Computed values

compound	space group	case	functional	calculated band-gap energy [eV]
PaSe₄Tl₃	Cmmm, No. 65	-	HSE	0.89
hexagonal-diamond germanium	-	+1.2% biaxial strain in the (11-20) plane	r²SCAN	0.00